Computed values

Rb2(HF)(BF4)F (space group No. 8) by r2SCAN -> mean Bader basin volume (Rb) 25.9 Å³, mean Bader basin volume (B) 1.0 Å³, mean Bader basin volume (H) 0.9 Å³, mean Bader basin volume (F) 16.5 Å³
Ti2GeN (space group P63/mmc) by r2SCAN -> mean Bader basin volume (Ti) 9.4 Å³, mean Bader basin volume (Ge) 20.8 Å³, mean Bader basin volume (N) 11.5 Å³
magnesium metasilicate (MgSiO3) (space group No. 33) by r2SCAN -> mean Bader basin volume (Mg) 4.8 Å³, mean Bader basin volume (Si) 2.8 Å³, mean Bader basin volume (O) 15.0 Å³
C6H6MnN4S2 (space group P21/c) by r2SCAN+rVV10 -> mean Bader basin volume (Mn) 10.3 Å³, mean Bader basin volume (C) 10.3 Å³, mean Bader basin volume (N) 18.8 Å³, mean Bader basin volume (H) 6.2 Å³, mean Bader basin volume (S) 30.6 Å³
iridium silicide Ir7Si (space group No. 225) by r2SCAN -> mean Bader basin volume (Ir) 14.6 Å³, mean Bader basin volume (Si) 9.7 Å³
Rb2ReI2Cl4 (space group No. 12) by r2SCAN+rVV10 -> mean Bader basin volume (Rb) 28.6 Å³, mean Bader basin volume (Re) 14.6 Å³, mean Bader basin volume (I) 44.5 Å³, mean Bader basin volume (Cl) 31.2 Å³
BaCuScTeSe2 (space group Cmcm) by r2SCAN+rVV10 -> mean Bader basin volume (Ba) 27.0 Å³, mean Bader basin volume (Cu) 14.3 Å³, mean Bader basin volume (Sc) 11.3 Å³, mean Bader basin volume (Te) 36.3 Å³, mean Bader basin volume (Se) 33.8 Å³
SrNiSn intermetallic (space group No. 129) by r2SCAN -> mean Bader basin volume (Sr) 21.9 Å³, mean Bader basin volume (Ni) 17.4 Å³, mean Bader basin volume (Sn) 36.0 Å³